Simulation summary

Compound & Symmetry & Theory & Remark & Result \\
\hline
Lu2CuO4 & I4/mmm & r2SCAN meta-GGA & - & volume of the conventional unit cell 163.9 Å³; number of atoms in the cell 14 \\
rhombohedral perovskite CoLaO$_3$ & - & r²SCAN+U & - & volume of the conventional unit cell (hexagonal axes) 347.4 Å³; number of formula units Z 6; volume per atom 11.58 Å³ \\
LiCsTeBr$_4$Cl$_2$ & C2 & r2SCAN meta-GGA & - & volume of the unit cell (18 atoms) 665.6 Å³ \\
PtPdCo$_2$Ge$_2$ & Amm2 & r2SCAN meta-GGA & - & cell volume (Z = 2) 165.2 Å³ \\
trigonal Te & P3121 & MACE-MPA-0 (machine-learned potential) & doubtful: it relaxed to a cell whose proportions differ from the given one's by over 8% & unit-cell volume 97.88 Å³; number of atoms in the cell 3 \\
La2Cu4As3P & Amm2 & DFT (PBEsol) & - & unit cell volume (20 atoms) 354.4 Å³ \\
BiAs7O12 & P1 & rev-vdW-DF2 & - & unit cell volume (Z = 1) 302.7 Å³ \\
monoclinic Li$_4$HfPtO$_6$ & No. 5 & r²SCAN+D3(BJ)-ATM & - & unit cell volume (24 atoms) 226.5 Å³ \\
GeTiO$_4$ & P312 & LDA+U & - & volume of the conventional unit cell 233.1 Å³; number of atoms in the cell 12; volume per atom 19.43 Å³ \\
RhTa & P4/mmm & r2SCAN meta-GGA & - & unit-cell volume 31.22 Å³; number of formula units Z 1; volume per atom 15.61 Å³ \\
TiNb & Pm$\bar{3}$m & SCAN & - & volume of the unit cell 34.39 Å³; number of atoms in the cell 2 \\
tetragonal Mn2PtSn & I-4m2 & r²SCAN+rVV10 & - & unit cell volume (Z = 2) 129.0 Å³; volume per atom 16.13 Å³ \\